Computed values

La3Al5S12 (No. 230) was studied in r2SCAN meta-GGA, where its 11 component of the elastic stiffness tensor in Voigt notation equals 124 GPa, its 12 component of the elastic stiffness tensor in Voigt notation equals 57.6 GPa and its 44 component of the elastic stiffness tensor in Voigt notation equals 41.6 GPa.
Within r2SCAN+U, Cr2MoF8 (C2/m) is found to have a 46 component of the elastic stiffness tensor in Voigt notation of 5.6 GPa.
MnHf4(PO4)6 (No. 148) was studied in r2SCAN+U, where its 15 component of the elastic stiffness tensor in Voigt notation equals -1.1 GPa.
Ag2GaBS4 (No. 82) was studied in r2SCAN meta-GGA, where its 16 component of the elastic stiffness tensor in Voigt notation equals 0.4 GPa.
Within r2SCAN meta-GGA, Pd3Zn7 (No. 12) is found to have a 11 component of the elastic stiffness tensor in Voigt notation of 200 GPa, a 12 component of the elastic stiffness tensor in Voigt notation of 117 GPa, a 13 component of the elastic stiffness tensor in Voigt notation of 77.8 GPa, a 22 component of the elastic stiffness tensor in Voigt notation of 155 GPa, a 23 component of the elastic stiffness tensor in Voigt notation of 130 GPa and a 33 component of the elastic stiffness tensor in Voigt notation of 196 GPa.
Within r2SCAN meta-GGA, TiPt5Al (No. 123) is found to have a 11 component of the elastic stiffness tensor in Voigt notation of 339 GPa, a 12 component of the elastic stiffness tensor in Voigt notation of 174 GPa, a 13 component of the elastic stiffness tensor in Voigt notation of 162 GPa, a 33 component of the elastic stiffness tensor in Voigt notation of 288 GPa, a 44 component of the elastic stiffness tensor in Voigt notation of 117 GPa and a 66 component of the elastic stiffness tensor in Voigt notation of 137 GPa.
Within r2SCAN+rVV10 and r2SCAN, La5GaTe8 (No. 82) is found to have a 16 component of the elastic stiffness tensor in Voigt notation of 1.9 GPa.
C6H18Cl2N2O2 (No. 2) was studied in r2SCAN+rVV10, where its 24 component of the elastic stiffness tensor in Voigt notation equals 2.3 GPa, its 25 component of the elastic stiffness tensor in Voigt notation equals 0.7 GPa, its 26 component of the elastic stiffness tensor in Voigt notation equals 2.1 GPa, its 34 component of the elastic stiffness tensor in Voigt notation equals 7.1 GPa, its 35 component of the elastic stiffness tensor in Voigt notation equals -2.6 GPa and its 36 component of the elastic stiffness tensor in Voigt notation equals -3.1 GPa.
Within r2SCAN+rVV10, C22H18Ag4N4O8 (No. 2) is found to have a 44 component of the elastic stiffness tensor in Voigt notation of 24.1 GPa, a 55 component of the elastic stiffness tensor in Voigt notation of 4.9 GPa, a 66 component of the elastic stiffness tensor in Voigt notation of 8.7 GPa, a 14 component of the elastic stiffness tensor in Voigt notation of 7.3 GPa, a 15 component of the elastic stiffness tensor in Voigt notation of -0.7 GPa and a 16 component of the elastic stiffness tensor in Voigt notation of -2.7 GPa.
Rb2Pt3USe6 (No. 69) was studied in r2SCAN+rVV10, where its 44 component of the elastic stiffness tensor in Voigt notation equals 14.1 GPa, its 55 component of the elastic stiffness tensor in Voigt notation equals 6.8 GPa and its 66 component of the elastic stiffness tensor in Voigt notation equals 9.1 GPa.
Rh2SiBi (No. 26) was studied in r2SCAN meta-GGA, where its 11 component of the elastic stiffness tensor in Voigt notation equals 198 GPa, its 12 component of the elastic stiffness tensor in Voigt notation equals 116 GPa, its 13 component of the elastic stiffness tensor in Voigt notation equals 115 GPa, its 22 component of the elastic stiffness tensor in Voigt notation equals 203 GPa, its 23 component of the elastic stiffness tensor in Voigt notation equals 98.9 GPa and its 33 component of the elastic stiffness tensor in Voigt notation equals 216 GPa.
ordered Ba0.5Sr0.5B6 (No. 225) was studied in r2SCAN meta-GGA, where its 11 component of the elastic stiffness tensor in Voigt notation equals 415 GPa, its 12 component of the elastic stiffness tensor in Voigt notation equals 19.6 GPa and its 44 component of the elastic stiffness tensor in Voigt notation equals 98.1 GPa.
MnFeAlB2 (No. 38) was studied in r2SCAN meta-GGA, where its 44 component of the elastic stiffness tensor in Voigt notation equals 152 GPa, its 55 component of the elastic stiffness tensor in Voigt notation equals 145 GPa and its 66 component of the elastic stiffness tensor in Voigt notation equals 184 GPa.
Y3ZnTe2 (No. 71) was studied in r2SCAN+rVV10, where its 44 component of the elastic stiffness tensor in Voigt notation equals 25.1 GPa, its 55 component of the elastic stiffness tensor in Voigt notation equals 62.4 GPa and its 66 component of the elastic stiffness tensor in Voigt notation equals 19.0 GPa.
TaPt5 (Cmmm) was studied in r2SCAN meta-GGA, where its 44 component of the elastic stiffness tensor in Voigt notation equals 81.0 GPa, its 55 component of the elastic stiffness tensor in Voigt notation equals 126 GPa and its 66 component of the elastic stiffness tensor in Voigt notation equals 114 GPa.
Within r2SCAN meta-GGA, MgPt2Cu (No. 123) is found to have a 11 component of the elastic stiffness tensor in Voigt notation of 247 GPa, a 12 component of the elastic stiffness tensor in Voigt notation of 146 GPa, a 13 component of the elastic stiffness tensor in Voigt notation of 144 GPa, a 33 component of the elastic stiffness tensor in Voigt notation of 204 GPa, a 44 component of the elastic stiffness tensor in Voigt notation of 90.6 GPa and a 66 component of the elastic stiffness tensor in Voigt notation of 111 GPa.